Simulation summary

According to r²SCAN, trigonal Au4Ba3Ga2Mg2 (P-3m1) has a unit cell volume of 310.1 Å³ and a number of formula units Z of 1. According to HSE06, rhombohedral IrV3Zr2 (R-3m) has a cell volume (hexagonal axes) of 293.5 Å³, a number of formula units Z of 3 and a volume per atom of 16.31 Å³. At the MACE-MPA-0 (machine-learned potential) level, monoclinic Fe4Ge5Si3 (C2) shows a cell volume of 373.2 Å³ and a number of formula units Z of 2. According to PET-OMat-S (machine-learned potential), orthorhombic SSeZn2 (Cmc21) has a cell volume V of 350.3 Å³ and a number of formula units Z of 4. At the r²SCAN level, monoclinic Ge9Mg7O24 (P2) shows a cell volume V of 448.8 Å³ and a number of atoms in the cell of 40. According to PBEsol, Ca2RuZnO6 (I4/m) has a volume of the conventional unit cell (20 atoms) of 225.8 Å³. According to SG4, Ti2Cu3 (C2/m) has a cell volume (10 atoms) of 134.7 Å³. At the r²SCAN level, monoclinic Ca2N3Ta (C2/c) shows a unit cell volume of 757.0 Å³ and a number of formula units Z of 8. According to HSE06+D3(BJ), monoclinic SSeZr (Cm) has a conventional cell volume (24 atoms) of 552.0 Å³. According to HSE06, hexagonal B4CaMo (P6/mmm) has a unit cell volume (Z = 1) of 59.55 Å³ and a volume per atom of 9.925 Å³. At the PBE level, baddeleyite-type TiO2 (P21/c) shows a unit-cell volume of 119.3 Å³ and a number of formula units Z of 4. At the r²SCAN level, rhombohedral BiO3Rb (R-3) shows a cell volume V (hexagonal axes, 30 atoms) of 551.4 Å³.